Simulation summary

With rev-vdW-DF2, we obtain for AgAuNiIn (P3m1) a cell volume of 68.15 Å³ and a number of atoms in the cell of 4.
With PET-OMat-S (machine-learned potential), we obtain for Ti₅Ge (Cmmm) a cell volume (Z = 2) of 198.6 Å³ and a volume per atom of 16.55 Å³.